Task: estimate the PBEsol result for Heusler InPd<sub>2</sub>Ti.
Answer: spin contribution to the Ti magnetic moment 0.00 μ_B